| crystal | symmetry | method | remark | result |
|---|---|---|---|---|
| LiFeTi2O6 (lithium iron titanium oxide) | R3, rhombohedral | PBEsol | not the ground state | unit-cell volume (hexagonal axes) 298.6 Å³; number of atoms in the cell 30; volume per atom 9.952 Å³ |
| NiGaCrO4 (nickel gallium chromium oxide) | P4122, tetragonal | r2SCAN | - | unit-cell volume 281.4 Å³; number of formula units Z 4; volume per atom 10.05 Å³ |
| lithium carbodiimide | I4/mmm, tetragonal | r2SCAN+D4 | - | unit-cell volume (10 atoms) 115.1 Å³ |
| intermetallic MoPt2Co | P4/mmm, tetragonal | EAM (force field) | - | unit-cell volume (Z = 1) 57.00 Å³ |
| intermetallic Nd3Cu4Sn4 | Immm, orthorhombic | r2SCAN | - | unit-cell volume (22 atoms) 479.6 Å³; volume per atom 21.80 Å³ |
| intermetallic Pd2Ga | Pnma, orthorhombic | r2SCAN | - | unit-cell volume (Z = 4) 175.2 Å³ |
| Y3Au2Ge4 (yttrium gold germanide) | C2/m, monoclinic | PBEsol | - | unit-cell volume 373.0 Å³; number of formula units Z 2 |
| Hf2B2C | R-3m, rhombohedral | r2SCAN | - | unit-cell volume (hexagonal axes) 164.2 Å³; number of atoms in the cell 15; volume per atom 10.95 Å³ |
| intermetallic VRuAgAu | Pmmm, orthorhombic | r2SCAN | doubtful | unit-cell volume 61.94 Å³; number of formula units Z 1; volume per atom 15.49 Å³ |
| AgCuAl2Se4 (silver copper aluminum selenide) | I-42m, tetragonal | PBEsol | doubtful: it relaxed to a cell whose proportions differ from the given one's by over 8% | unit-cell volume 361.7 Å³; number of atoms in the cell 16 |
| TiNb2Si2 | P4/mbm | PET-OMat-S (machine-learned potential) | - | unit-cell volume (10 atoms) 157.6 Å³ |
| Ca3Ag3As2P | P-62m, hexagonal | r2SCAN | - | unit-cell volume 188.5 Å³; number of atoms in the cell 9 |